{"formula": "Ba2La2NbAs5", "sg": "Pmc21, no. 26", "xc": "r²SCAN", "unit cell volume [Å³]": 2474, "number of atoms in the cell": 80}
{"formula": "iron(II) tantalate", "sg": "C2/m, no. 12", "xc": "HSE06", "volume of the conventional unit cell [Å³]": 224.1, "number of atoms in the cell": 18}
{"formula": "Tl", "sg": "P63/mmc", "xc": "PBE", "cell volume V [Å³]": 63.01, "number of atoms in the cell": 2, "volume per atom [Å³]": 31.51}
{"formula": "hexagonal antiperovskite Ba3SbN", "sg": "P63/mmc, no. 194", "xc": "r2SCAN+rVV10", "unit-cell volume [Å³]": 325.3, "number of formula units Z": 2, "volume per atom [Å³]": 32.53}
{"formula": "La3AuGa2", "sg": "P4/mmm, no. 123", "xc": "PET-OMat-S (machine-learned potential)", "cell volume V (6 atoms) [Å³]": 161.6}
{"formula": "InAu2Bi", "sg": "P1, no. 1", "xc": "PET-OMAD-S (machine-learned potential)", "cell volume (4 atoms) [Å³]": 88.60}
{"formula": "RbAuBr2", "sg": "I4/mcm, no. 140", "xc": "r2SCAN+rVV10", "unit cell volume (16 atoms) [Å³]": 527.8, "volume per atom [Å³]": 32.99}
{"formula": "La3Se2SF3", "sg": "R32", "xc": "r2SCAN+SOC", "volume of the conventional unit cell (hexagonal axes, 27 atoms) [Å³]": 564.8}
{"formula": "CeMnSi", "sg": "P4/nmm, no. 129", "xc": "SOGGA11", "volume of the unit cell (6 atoms) [Å³]": 113.4}
{"formula": "hexagonal potassium antimonide", "xc": "r²SCAN", "volume of the unit cell (8 atoms) [Å³]": 344.4, "volume per atom [Å³]": 43.05}
{"formula": "K2CaBr4", "sg": "I4/mmm, no. 139", "xc": "rMS-RPBEl", "volume of the conventional unit cell (14 atoms) [Å³]": 585.8, "volume per atom [Å³]": 41.84}
{"formula": "K2NaInI4", "sg": "P2/m, no. 10", "xc": "r2SCAN+rVV10", "unit cell volume [Å³]": 322.0, "number of atoms in the cell": 8, "volume per atom [Å³]": 40.25}
{"formula": "NbTe4I", "sg": "C2/c, no. 15", "xc": "r2SCAN+D4", "unit cell volume [Å³]": 798.0, "number of atoms in the cell": 24}
{"formula": "Ge12Si5", "sg": "Fd-3m, no. 227", "xc": "HSE06", "unit cell volume (Z = 8) [Å³]": 3442, "volume per atom [Å³]": 25.31}
{"formula": "Y3TaSe7", "sg": "Cmcm, no. 63", "xc": "r²SCAN", "volume of the conventional unit cell [Å³]": 1171, "number of formula units Z": 4}
{"formula": "Li5PS4Cl2", "sg": "Amm2, no. 38", "xc": "PBEsol", "unit cell volume (24 atoms) [Å³]": 433.2, "volume per atom [Å³]": 18.05}
{"formula": "MgRh2Si", "sg": "Fm-3m", "xc": "HSE06", "unit cell volume [Å³]": 209.0, "number of atoms in the cell": 16, "volume per atom [Å³]": 13.07}
{"formula": "MgTaVRh3Sb3", "sg": "Cm", "xc": "SCAN", "conventional cell volume (18 atoms) [Å³]": 338.0}
{"formula": "CaRhSi", "sg": "P4/nmm", "xc": "r²SCAN", "unit-cell volume [Å³]": 117.2, "number of atoms in the cell": 6}
{"formula": "Ba2AmRuO6", "sg": "Fm-3m, no. 225", "xc": "r²SCAN", "cell volume V (40 atoms) [Å³]": 595.2, "volume per atom [Å³]": 14.88}
{"formula": "Bi2RuAlO6", "sg": "P4/mmm, no. 123", "xc": "CHGNet 0.3.0 (machine-learned potential)", "cell volume [Å³]": 118.9, "number of atoms in the cell": 10}
{"formula": "ZrLiGe", "sg": "I4/mmm, no. 139", "xc": "PET-OMat-S (machine-learned potential)", "unit-cell volume [Å³]": 216.2, "number of formula units Z": 4}
{"formula": "L12 Pt3Ni", "sg": "Pm-3m, no. 221", "xc": "r²SCAN", "unit cell volume [Å³]": 57.17, "number of formula units Z": 1}
{"formula": "MgSn5Te6", "sg": "C2/m", "xc": "r²SCAN", "volume of the unit cell [Å³]": 755.2, "number of atoms in the cell": 24}
{"formula": "RbLi3Se2", "sg": "C2/m", "xc": "r2SCAN+rVV10", "volume of the conventional unit cell [Å³]": 549.6, "number of atoms in the cell": 24}
{"formula": "Mg7Fe3O10", "sg": "P-3m1, no. 164", "xc": "r²SCAN", "conventional cell volume (20 atoms) [Å³]": 194.8, "volume per atom [Å³]": 9.740}
{"formula": "AlTaO4", "sg": "C2/m", "xc": "PBE", "cell volume V (Z = 4) [Å³]": 287.1}
{"formula": "Mg2Ga4SnGeN8", "sg": "Amm2", "xc": "HSE06", "volume of the conventional unit cell [Å³]": 387.0, "number of atoms in the cell": 32}
{"formula": "W2O3Te3", "sg": "Cmm2, no. 35", "xc": "PET-MAD-S 1.6 (machine-learned potential)", "remark": "doubtful: it relaxed to a cell whose proportions differ from the given one's by over 8%", "volume of the conventional unit cell [Å³]": 518.4, "number of formula units Z": 2}
{"formula": "gadolinium niobate", "sg": "I41/a, no. 88", "xc": "PET-OMat-S (machine-learned potential)", "cell volume V [Å³]": 317.9, "number of formula units Z": 4}
{"formula": "rubidium trisulfide", "sg": "Cmc21, no. 36", "xc": "PBEsol", "unit-cell volume (Z = 4) [Å³]": 584.2}
{"formula": "Co2NiCu2", "sg": "P3m1, no. 156", "xc": "EAM (force field)", "unit-cell volume [Å³]": 114.2, "number of atoms in the cell": 10, "volume per atom [Å³]": 11.42}